NbCoRuGa (space group F-43m, cubic) by r²SCAN → interband ε2 (3 eV) 32, interband ε2 (5 eV) 12
Au2SnSb2 (space group R-3m, rhombohedral), (11-20) surface plane, 8.2 Å thick film by r²SCAN (remark: doubtful) → density of states within about 0.2 eV of the Fermi level 0.373 states/eV per atom
Sc6RuGa2 (space group P-62m, hexagonal) by r²SCAN → site moments (Ga) -0.05 μB
CaInBi2 (space group P4/mmm, tetragonal) by r²SCAN+rVV10 → quadrupole coupling size (In) 65.4 MHz, highest NQR line (In) 10.9 MHz, field gradient Vzz (Bi) 54.2 ×10²¹ V/m², field gradient's asymmetry (Bi) 0.52, quadrupole coupling size (Bi) 553 MHz, highest NQR line (Bi) 90.2 MHz